r²SCAN predicts that BaSr2Pd9 in R-3m, no. 166 has an imaginary part of the interband dielectric function at 0.5 eV of 47, an imaginary part of the interband dielectric function at 0.75 eV of 32, an imaginary part of the interband dielectric function at 1 eV of 33, an imaginary part of the interband dielectric function at 1.25 eV of 29, an imaginary part of the interband dielectric function at 1.5 eV of 23 and an imaginary part of the interband dielectric function at 2 eV of 20.

r²SCAN+rVV10 gives beta-AgIO3 an Ag 4d orbital occupancy per atom of 9.9, an occupied Ag 4d band center relative to the valence band maximum of -1.60 eV, an I 5p orbital occupancy per atom of 2.2, an occupied I 5p band center relative to the valence band maximum of -5.89 eV, an O 2p orbital occupancy per atom of 4.9 and an occupied O 2p band center relative to the valence band maximum of -3.40 eV.

r²SCAN predicts that Ir3Si in I4/mcm has an average Bader volume of Ir of 15.8 Å3 and an average Bader volume of Si of 7.4 Å3.

r²SCAN+rVV10 shifted to the HSE06 gap predicts that C15H22O2 in C2, no. 5 has a RI at 589 nm (along b) of 1.64, a real part of the refractive index at 589 nm with the electric field 42° off the a axis of 1.66 and a refractive index (589 nm, 33° from c) of 1.76.

r²SCAN+rVV10 gives C14H15N3O5S2 in P1, no. 1 an E above hull of 275 meV/atom, an E_coh of 4.78 eV per atom and a D_calc of 1.57 g cm⁻³.

r²SCAN predicts that KPd2(PO4)3 in R-3, no. 148 has a calculated energy band gap of 1.64 eV.

r²SCAN+rVV10 gives I41/amd NbBO4 (110) with a Fm-3m LiI (100) overlayer a work of separation (WoS) of 0.371 J/m2, a shortest film–substrate distance of 2.00 Å and an interface dipole of -0.124 eV.

r²SCAN + SOC gives GaAl2As3 in Cc, no. 9 an intrinsic Seebeck coefficient at 900 K of -204 μV K⁻¹.

LC-ωPBE predicts that SnSb2Te4 in R-3m, no. 166 (uniaxially strained by -1.5% along [1-100]) has a calculated energy band gap of 3.48 eV.

r²SCAN+U gives TbCrTeO6 in P-31c, no. 163 a μ_net without 4f moments of 0.00 μB per formula unit.

r²SCAN gives a neutral Al vacancy (site 1 of 2) in VFe4Al3 in P4/mmm (32-atom cell) (remark: doubtful) a mean radial displacement of the defect's first coordination shell (positive outward) of -0.174 Å and a maximum atomic displacement in the host lattice of 0.180 Å.

r²SCAN+rVV10 gives HgGaSbTe in R3m, no. 160 an imaginary part of the interband dielectric function at 0.5 eV of 2.8, an imaginary part of the interband dielectric function at 0.75 eV of 3.0, an imaginary part of the interband dielectric function at 1 eV of 3.3, an imaginary part of the interband dielectric function at 1.25 eV of 3.9, an imaginary part of the interband dielectric function at 1.5 eV of 7.5 and an imaginary part of the interband dielectric function at 2 eV of 14.

r²SCAN+rVV10 predicts that amorphous Nb37La36Hf27 oxide (remark: a learned potential made the glass) has a minimum thermal conductivity κ_min at 300 K from the Cahill model of 0.80 W/(m K), a high-temperature limit of the Cahill-Pohl minimum thermal conductivity of 0.87 W/(m K), a longitudinal wave velocity of 4.61 km/s and a transverse sound velocity of 2.27 km/s.

revPBE+D3 predicts that post-perovskite CaPtO3 has a G_iso of 75.0 GPa, a Young's modulus (isotropic average) of 194 GPa, a polycrystalline Poisson's ratio ν of 0.294, a single-crystal elastic constant C11 of 343 GPa, a single-crystal elastic constant C12 of 93.4 GPa and a single-crystal elastic constant C13 of 63.4 GPa.

r²SCAN+U predicts that Mg3NiFe2O4(BO3)2 in Pbam, no. 55 has a calculated energy band gap of 1.95 eV.

GGA-PBEsol gives TiPt2Al in P4/mmm, no. 123 (biaxial ε∥ = -2%, (001) plane) an average DOS within approximately ±0.2 eV of the Fermi level of 0.545 states/eV per atom, a mean carrier speed at the Fermi energy of 4.304 10⁵ m/s and an average in-plane stress (tensile positive) of -4.925 GPa.

r²SCAN gives V6CoIr in Pm-3, no. 200 a heat of formation of -0.35 eV per atom.

HSE gives a neutral missing O atom in Rb2K2OBr2 in I4/mmm, no. 139 (35-site supercell) a calculated maximum gap around the Fermi energy of 1.558 eV.

GGA-PBEsol gives RbAgC2 in P42/mmc, no. 131 a lowest optical phonon frequency at Γ (imaginary shown as negative) of 31.27 cm⁻¹.

r²SCAN gives MgAgAs in P4/nmm, no. 129 a heat of formation of -0.35 eV per atom.

r²SCAN predicts that the (10-10) surface of Ag2InGaO4 in P-3m1 (ending in AgO2 over InGa, from the bulk band edges) has a VBM depth below vacuum of 5.82 eV.

r²SCAN with HSE06 band edges predicts that a Zr dopant on a La site in La2ZnPdO6 in P21/c, no. 14 (assuming phase equilibrium with the bulk decomposition products) (remark: further charges may be stable) has a formation energy with the Fermi level at midgap of 1.71 eV.

r²SCAN with HSE06 band edges predicts that Tm on Y's site in Y2S3 in Pnma (site 4c at 0.01 0.25 0.19) has a number of unpaired non-4f electrons (q = +1) of 1 and a number of unpaired non-4f electrons (q = 0) of 0.00.

HSE predicts that the (100) surface of BaYNO in Pca21 (10.7 Å film) has a calculated energy band gap of 1.90 eV.

HSE gives Mg4TaNbN6 in C2, no. 5 a mean atomic volume of 12.2 Å³ per atom.

rVV10 predicts that BiSbAs2 in R3m, no. 160 (remark: without LO-TO splitting) has a highest optical phonon frequency at Γ of 201 cm⁻¹.

r²SCAN gives TlInCr2O8 in C2/m, no. 12 an electron effective mass for density of states calculations of 4.8 m_0, an effective DOS Nc (T = 300 K) of 2.6e+20 per cm³, an energy distance from the lowest conduction band to the next of 0.27 eV, an effective mass (holes) of 2.6 m_0, a hole DOS effective mass of 9.1 m_0 and a valence-band effective DOS at 300 K of 6.9e+20 per cm³.

r²SCAN gives MgAl10O16 in R3m, no. 160 a heat of formation of -3.27 eV per atom.

r²SCAN predicts that MgVRh in I4/mmm has an imaginary part of the interband dielectric function at 3 eV of 20 and an imaginary part of the interband dielectric function at 5 eV of 7.6.

r²SCAN+U gives Fr4Np3Si4O17 in C2/m, no. 12 an average Bader volume of Fr of 39.0 Å3, an average Bader volume of Np of 15.9 Å3, an average Bader volume of Si of 2.8 Å3 and an average Bader volume of O of 16.9 Å3.

r²SCAN gives La4Pd3Ga in Pmm2, no. 25 a N(EF) of 0.73 per eV per atom.

r²SCAN+U gives BaScPuO6 in P-31c a VBM offset between the two spin channels of 0.07 eV and an opposite-spin conduction band edge above the CBM of 0.22 eV.